Simulation summary

| Compound | Space group | System | Theory | Remark | Result |
|---|---|---|---|---|---|
| Y2Pt4GaGe3 | P-4m2 | - | r²SCAN | - | Fermi-level DOS including spin-orbit effects 0.48 per eV per atom |
| LiBF$_{4}$ | No. 152 | - | r²SCAN | - | F$_{vib}$(50 K) 83 meV atom⁻¹; F$_{vib}$(100 K) 80 meV atom⁻¹; F$_{vib}$(200 K) 67 meV atom⁻¹; F$_{vib}$(298 K) 48 meV atom⁻¹; F$_{vib}$(600 K) -43 meV atom⁻¹; F$_{vib}$(1000 K) -216 meV atom⁻¹ |
| AuCuGa$_{2}$O$_{4}$ | No. 187 | - | r²SCAN | without LO-TO splitting | ω$_{max}$(Γ) 743 1/cm |
| ZrSi$_{2}$ on top of Si(001) | - | - | r²SCAN | - | interface energy E$_{int}$ 0.968 J/m^2 |
| La3Ir2B2N3 | I4/mmm | - | r²SCAN | - | ρ (I ∥ a) at room temperature 33 micro-ohm cm; electrical resistivity along the c axis at room temperature 58 micro-ohm cm |
| Zn$_{4}$MnSe$_{4}$S | No. 44 | - | r²SCAN | - | S NQCC (absolute value) 4.48 MHz; highest NQR transition frequency for S 2.33 MHz |
| ZnSiAs$_{2}$(100) (I$\bar{4}$2d) on a Ga$_{2}$AsP(001) (P$\bar{4}$m2) [zincblende (100)] substrate, fit 4 | - | - | r2SCAN+rVV10 | - | shortest interatomic distance across the interface 2.32 Å; interface dipole -0.34 eV |
| KCl(100) (Fm$\bar{3}$m) on a LiI(100) (Fm$\bar{3}$m) substrate | - | - | r2SCAN+rVV10 | - | W$_{sep}$ 0.328 J/m^2; shortest interatomic distance across the interface 2.82 Å; interface dipole -1.93 eV |
| Cs$_{3}$OCl | No. 62 | conduction electrons | HSE06 with spin–orbit coupling | - | thermoelectric power at 600 K and a carrier density of 1e+18 cm⁻³ -458 μV/K; thermoelectric power at 600 K and a carrier density of 1e+19 cm⁻³ -265 μV/K; thermoelectric power at 600 K and a carrier density of 1e+20 cm⁻³ -100 μV/K |
| Fe2PdSe4 | C2/m | - | r²SCAN | - | shortest Fe–Se distance 2.43 Å; shortest Pd–Se distance 2.58 Å |
| MgCuP | P4/nmm | - | r²SCAN | - | Debye temperature Θ$_{D}$ from the average sound velocity 452.3 K |
| V$_{6}$FeCo | No. 123 | - | r²SCAN | - | g(E$_{F}$) 0.53 per eV per atom |